Formula, Space group, Method, Convex hull distance ΔE_hull [meV atom⁻¹], Atomisation energy per atom [eV/atom], Mass density [g cm⁻³], Formation energy per atom including spin-orbit coupling [eV/atom]
Na3Sr2EuBiP2, Amm2, r2SCAN+rVV10, 58, 3.08, 4.57, -0.923